Simulation summary

DFT-r2SCAN run on LuMg5 (#123) finished: DOS near EF (about ±0.2 eV) = 0.404 states/eV per atom
rVV10 run on C22H8S6 (#2), at 0.5 GPa (remark: doubtful: the cell isn't fully relaxed; without LO-TO splitting) finished: maximum zone-center phonon frequency (no LO-TO splitting) = 3137 cm-1
r2SCAN+rVV10 run on CaWO4(001)/cubic LaAlO3(100) interface finished: work of separation W_sep = 1.86 J/m2, closest atomic contact across the interface = 1.82 Å, interface dipole = 0.35 eV
DFT-r2SCAN run on Cu10HfSc (#47) finished: Sc 3d partial density of states at the Fermi level per eV per Sc atom = 1.24, Hf 5d partial density of states at the Fermi level per eV per Hf atom = 1.86, Cu 3d partial density of states at the Fermi level per eV per Cu atom = 0.18
DFT-r2SCAN run on MoPt3Si4 (Pnma) finished: Vzz at the Mo nucleus = -3.62 ×10²¹ V/m², asymmetry parameter of the electric field gradient at Mo = 0.83, absolute value of the nuclear quadrupole coupling constant of molybdenum = 1.93 MHz, highest Mo NQR frequency = 0.524 MHz
r2SCAN+U+rVV10 run on NbZrCo2F12 (#148) finished: formation energy from the elements = -3.1 eV per atom
DFT-r2SCAN run on CoAlMoTi3 (#38) finished: calculated bandgap energy = 0.0 eV
PBE0 run on ScGdO3 (#62) finished: calculated minimum direct band gap = 6.98 eV
r2SCAN+rVV10 run on NaAu4Ga2 (P21/c) finished: bulk modulus B0 = 97 GPa
DFT-r2SCAN run on Sn2AuPd3 (#164) finished: Drude plasma energy ħΩ_p = 6.17 eV, vF,rms = 7.89 ×10⁵ m/s, electrical resistivity times electron MFP = 11.7 ×10⁻¹⁶ Ω m², lowest free-carrier plasma energy = 5.19 eV, plasma frequency along the direction where it is highest = 6.61 eV, product of resistivity and electron mean free path along the most favourable axis = 10.3 ×10⁻¹⁶ Ω m²
a dielectric-dependent hybrid + SOC run on PbSnO3/LaY0.5Sc0.5O3 heterojunction (substrate: LaY0.5Sc0.5O3(001)) finished: valence band offset (PbSnO3 relative to LaY0.5Sc0.5O3) = 0.642 eV, calculated band gap Eg of PbSnO3 = 2.931 eV, calculated band gap Eg of LaY0.5Sc0.5O3 = 6.542 eV
DFT-r2SCAN run on RhNi5Ti2 (#55) finished: Ti magnetic moment = -0.08 μ_B, Rh magnetic moment = 0.09 μ_B
r2SCAN+rVV10 run on Bi6Sr5Ba5 (#38) (remark: metallic, and in good metals electrons carry most of the heat) finished: K/G = 1.48, longitudinal wave speed cL = 3.00 km/s, shear-wave speed cs = 1.79 km/s, vm = 1.98 km/s, ΘD = 171 K, theoretical minimum κL = 0.31 W/m·K
r2SCAN + SOC run on AlOCl (#59), CB electrons finished: thermoelectric power (TEP) at 600 K with doping of 1e+18 per cubic centimetre = -466 μV/K, thermoelectric power (TEP) at 600 K with doping of 1e+19 per cubic centimetre = -271 μV/K, thermoelectric power (TEP) at 600 K with doping of 1e+20 per cubic centimetre = -105 μV/K
r2SCAN+rVV10 run on Er(0001)/WS2(0001) interface finished: closest atomic contact across the interface = 2.69 Å, interface dipole = -1.21 eV
DFT-HSE06 run on La3SiTe2 (#70) finished: calculated bandgap energy = 0.0 eV
r2SCAN+rVV10 with HSE06 band edges run on LaOS(110) covered by ZrGe2(001) (remark: this method failed a lab check: a barrier's change between two metals on one substrate) finished: electron Schottky barrier = 2.32 eV, hole Schottky barrier = 0.195 eV
DFT-r2SCAN run on LaInIrO6 (P-31c) finished: electron effective mass in the ab plane = 1.7 m_0, electron m* (∥ c) = 13 m_0
DFT-PBEsol run on SnGe3S8 (#1) finished: formation energy from the elements = -0.3 eV per atom
DFT-HSE06 run on WPr2N4 (#70) (remark: 4f levels left out) finished: calculated minimum direct band gap = 2.33 eV, calculated band-gap energy (incl. SOC) = 2.14 eV
DFT-r2SCAN run on CoScGe3 (#65), (1 1 0) face, no spin finished: E_vac − EF = 4.7 eV
r2SCAN+rVV10 run on Ta2Ni(101)/TiAl3(101) interface finished: work of separation W_sep = 4.48 J/m2, closest atomic contact across the interface = 2.31 Å, junction contact potential = -0.0187 eV
r2SCAN + SOC run on BaP2F12 (#1) finished: spin-orbit-induced spin splitting in the valence band = 1 meV, magnitude of the conduction-band spin splitting = 0.00 meV
DFT-r2SCAN run on AmRa2K3O6 (#12) finished: Am magnetic moment = 4.10 μ_B